Simulation summary

With r2SCAN+U and HSE06, we obtain for BiFe2ScO6 in R3 a strongest infrared line wavenumber of 308 cm^-1, an integrated molar absorption coefficient of the strongest IR band of 3214 km/mol, a ΣI_IR of 11918 km/mol and a highest polar longitudinal optical phonon frequency of 659 cm^-1. With r2SCAN+rVV10 and r2SCAN, we obtain for 3R-gallium selenide a strongest infrared line wavenumber of 213 cm^-1, an integrated molar absorption coefficient of the strongest IR band of 258 km/mol, a ΣI_IR of 282 km/mol and a highest polar longitudinal optical phonon frequency of 309 cm^-1. Calculations on MnZn4Se4S in Imm2, No. 44 with r2SCAN and PBEsol+U yield a strongest infrared line wavenumber of 204 cm^-1, an integrated molar absorption coefficient of the strongest IR band of 437 km/mol, a ΣI_IR of 1944 km/mol and a highest polar longitudinal optical phonon frequency of 313 cm^-1. With r2SCAN, we obtain for cesium hexafluorostannate (Cs2SnF6) in P-3m1, No. 164 a strongest infrared line wavenumber of 540 cm^-1, an integrated molar absorption coefficient of the strongest IR band of 564 km/mol, a ΣI_IR of 1483 km/mol and a highest polar longitudinal optical phonon frequency of 577 cm^-1. With r2SCAN, we obtain for Zr2ON2 in P1, No. 1 a strongest infrared line wavenumber of 309 cm^-1, an integrated molar absorption coefficient of the strongest IR band of 698 km/mol, a ΣI_IR of 9387 km/mol and a highest polar longitudinal optical phonon frequency of 769 cm^-1. Calculations on Cu3Ca2O5 in Cmmm, No. 65 with r2SCAN and HSE06 yield a strongest infrared line wavenumber of 581 cm^-1, an integrated molar absorption coefficient of the strongest IR band of 1129 km/mol, a ΣI_IR of 5921 km/mol and a highest polar longitudinal optical phonon frequency of 712 cm^-1. Calculations on double perovskite TaAlCa2O6 with r2SCAN yield a strongest infrared line wavenumber of 273 cm^-1, an integrated molar absorption coefficient of the strongest IR band of 1349 km/mol, a ΣI_IR of 10553 km/mol and a highest polar longitudinal optical phonon frequency of 793 cm^-1. With r2SCAN+U+rVV10 and r2SCAN+U, we obtain for WO3N2H4 in P3_221, No. 154 a strongest infrared line wavenumber of 812 cm^-1, an integrated molar absorption coefficient of the strongest IR band of 1424 km/mol, a ΣI_IR of 7148 km/mol and a highest polar longitudinal optical phonon frequency of 3397 cm^-1. With r2SCAN, we obtain for La2TeF4 in R-3m, No. 166 a strongest infrared line wavenumber of 168 cm^-1, an integrated molar absorption coefficient of the strongest IR band of 1140 km/mol, a ΣI_IR of 2748 km/mol and a highest polar longitudinal optical phonon frequency of 421 cm^-1. Calculations on VGaO3 in Cmcm, No. 63 with r2SCAN+U and HSE06 yield a strongest infrared line wavenumber of 411 cm^-1, an integrated molar absorption coefficient of the strongest IR band of 959 km/mol, a ΣI_IR of 3547 km/mol and a highest polar longitudinal optical phonon frequency of 774 cm^-1. Calculations on Pb2Cu(BO3)2 in P21/c with r2SCAN and HSE06 yield a strongest infrared line wavenumber of 1257 cm^-1, an integrated molar absorption coefficient of the strongest IR band of 2891 km/mol, a ΣI_IR of 9042 km/mol and a highest polar longitudinal optical phonon frequency of 1354 cm^-1. With r2SCAN+rVV10 and r2SCAN, we obtain for CaBa5Te6 in C2/m, No. 12 a strongest infrared line wavenumber of 110 cm^-1, an integrated molar absorption coefficient of the strongest IR band of 296 km/mol, a ΣI_IR of 1977 km/mol and a highest polar longitudinal optical phonon frequency of 162 cm^-1. With r2SCAN and HSE06, we obtain for marcasite sodium superoxide a strongest infrared line wavenumber of 208 cm^-1, an integrated molar absorption coefficient of the strongest IR band of 75.9 km/mol, a ΣI_IR of 245 km/mol and a highest polar longitudinal optical phonon frequency of 339 cm^-1. Calculations on Y3O2F5 in Pnma, No. 62 with r2SCAN yield a strongest infrared line wavenumber of 350 cm^-1, an integrated molar absorption coefficient of the strongest IR band of 628 km/mol, a ΣI_IR of 4641 km/mol and a highest polar longitudinal optical phonon frequency of 626 cm^-1. With r2SCAN+U and HSE06, we obtain for CoNa3O3 in P-1, No. 2 a strongest infrared line wavenumber of 617 cm^-1, an integrated molar absorption coefficient of the strongest IR band of 766 km/mol, a ΣI_IR of 2566 km/mol and a highest polar longitudinal optical phonon frequency of 736 cm^-1. With r2SCAN and HSE06, we obtain for VBaTeO6 in P-31c, No. 163 a strongest infrared line wavenumber of 355 cm^-1, an integrated molar absorption coefficient of the strongest IR band of 2051 km/mol, a ΣI_IR of 6677 km/mol and a highest polar longitudinal optical phonon frequency of 723 cm^-1. With r2SCAN+rVV10 and PBEsol+U, we obtain for BiMnCs in P4/nmm, No. 129 a strongest infrared line wavenumber of 147 cm^-1, an integrated molar absorption coefficient of the strongest IR band of 185 km/mol, a ΣI_IR of 230 km/mol and a highest polar longitudinal optical phonon frequency of 173 cm^-1. Calculations on europium(III) chloride (EuCl3) in P2_1/m, No. 11 with PBEsol+U yield a strongest infrared line wavenumber of 159 cm^-1, an integrated molar absorption coefficient of the strongest IR band of 297 km/mol, a ΣI_IR of 735 km/mol and a highest polar longitudinal optical phonon frequency of 262 cm^-1. With r2SCAN, we obtain for strontiofluorite (strontium fluoride) a strongest infrared line wavenumber of 221 cm^-1, an integrated molar absorption coefficient of the strongest IR band of 632 km/mol, a ΣI_IR of 632 km/mol and a highest polar longitudinal optical phonon frequency of 388 cm^-1. As measured, it has a zone-centre LO phonon of 383 cm⁻¹ (300 K). With r2SCAN, we obtain for ZnHgMg2S4 in I-42m, No. 121 a strongest infrared line wavenumber of 349 cm^-1, an integrated molar absorption coefficient of the strongest IR band of 788 km/mol, a ΣI_IR of 2791 km/mol and a highest polar longitudinal optical phonon frequency of 398 cm^-1. With r2SCAN+rVV10 and r2SCAN, we obtain for Ca2Sr2As2O in I4/mmm, No. 139 a strongest infrared line wavenumber of 389 cm^-1, an integrated molar absorption coefficient of the strongest IR band of 1359 km/mol, a ΣI_IR of 3588 km/mol and a highest polar longitudinal optical phonon frequency of 431 cm^-1. Calculations on bismuth telluroiodide (BiTeI) in P3m1, No. 156 with r2SCAN+rVV10 and r2SCAN yield a strongest infrared line wavenumber of 61 cm^-1, an integrated molar absorption coefficient of the strongest IR band of 317 km/mol, a ΣI_IR of 550 km/mol and a highest polar longitudinal optical phonon frequency of 156 cm^-1. Calculations on Ga2P3O9F3 in P6_3/m, No. 176 with r2SCAN yield a strongest infrared line wavenumber of 1128 cm^-1, an integrated molar absorption coefficient of the strongest IR band of 2559 km/mol, a ΣI_IR of 10462 km/mol and a highest polar longitudinal optical phonon frequency of 1322 cm^-1. Calculations on PbTiO3 in P2/c with r2SCAN yield a strongest infrared line wavenumber of 660 cm^-1, an integrated molar absorption coefficient of the strongest IR band of 2373 km/mol, a ΣI_IR of 6884 km/mol and a highest polar longitudinal optical phonon frequency of 915 cm^-1. With r2SCAN, we obtain for buetschliite (K2CaC2O6) a strongest infrared line wavenumber of 1432 cm^-1, an integrated molar absorption coefficient of the strongest IR band of 5740 km/mol, a ΣI_IR of 7382 km/mol and a highest polar longitudinal optical phonon frequency of 1558 cm^-1. With r2SCAN, we obtain for RhGaF6 in R-3, No. 148 a strongest infrared line wavenumber of 548 cm^-1, an integrated molar absorption coefficient of the strongest IR band of 1057 km/mol, a ΣI_IR of 2390 km/mol and a highest polar longitudinal optical phonon frequency of 650 cm^-1. With r2SCAN, we obtain for LaMgB5O10 in P21/c a strongest infrared line wavenumber of 888 cm^-1, an integrated molar absorption coefficient of the strongest IR band of 1358 km/mol, a ΣI_IR of 15740 km/mol and a highest polar longitudinal optical phonon frequency of 1468 cm^-1. Calculations on ilmenite zinc metastannate with r2SCAN yield a strongest infrared line wavenumber of 457 cm^-1, an integrated molar absorption coefficient of the strongest IR band of 1126 km/mol, a ΣI_IR of 3253 km/mol and a highest polar longitudinal optical phonon frequency of 649 cm^-1. With r2SCAN, we obtain for jadeite (AlNaSi2O6) a strongest infrared line wavenumber of 992 cm^-1, an integrated molar absorption coefficient of the strongest IR band of 1213 km/mol, a ΣI_IR of 7374 km/mol and a highest polar longitudinal optical phonon frequency of 1185 cm^-1. Calculations on swedenborgite (Be4NaSbO7) with r2SCAN yield a strongest infrared line wavenumber of 729 cm^-1, an integrated molar absorption coefficient of the strongest IR band of 4361 km/mol, a ΣI_IR of 10331 km/mol and a highest polar longitudinal optical phonon frequency of 1005 cm^-1. With r2SCAN, we obtain for IrZnAgF6 in P-31c, No. 163 a strongest infrared line wavenumber of 465 cm^-1, an integrated molar absorption coefficient of the strongest IR band of 631 km/mol, a ΣI_IR of 1652 km/mol and a highest polar longitudinal optical phonon frequency of 527 cm^-1. With r2SCAN, we obtain for ZnCaSrP2 in Cmc2_1, No. 36 a strongest infrared line wavenumber of 258 cm^-1, an integrated molar absorption coefficient of the strongest IR band of 856 km/mol, a ΣI_IR of 2440 km/mol and a highest polar longitudinal optical phonon frequency of 334 cm^-1.